Simulation summary

crystal; space group; system; method; theoretical VBM–CBM gap [eV]
In2Al3N5; R3m; at 10 GPa; DSH+SOC; 2.7
NaSn8Ge22MoTe32; Cm, monoclinic; -; hybrid DFT (HSE06); 0.0